Calculated properties

DFT-r2SCAN predicts that Cu2Ge2O5 (P-1) has a unit cell volume of 219.6 Å³, a number of formula units Z of 2 and a volume per atom of 12.20 Å³.
vdW-DF2 predicts that the barium strontium silicide BaSrSi (F-43m) has a unit cell volume (12 atoms) of 503.9 Å³.
r2SCAN+rVV10 predicts that the europium zinc antimonide EuZn2Sb2 (P-3m1) has a volume of the unit cell (5 atoms) of 129.4 Å³ and a volume per atom of 25.88 Å³.
r2SCAN+rVV10 gives Li2MgSiO4 (Pc) a unit cell volume (16 atoms) of 162.2 Å³.
DFT-PBEsol gives Heusler Ni2TiGa a cell volume V (16 atoms) of 196.2 Å³.
DFT-PBEsol predicts that Mg2Ge3 (Pnnm) has a unit cell volume (Z = 2) of 204.8 Å³ and a volume per atom of 20.48 Å³.
r2SCAN+D3(BJ) predicts that the barium silver phosphide BaAgP (P63/mmc) has a volume of the conventional unit cell (Z = 2) of 154.9 Å³.
DFT-PBEsol predicts that the barium strontium zirconium oxide BaSrZr2O6 (Amm2) has a volume of the unit cell of 287.3 Å³ and a number of atoms in the cell of 20.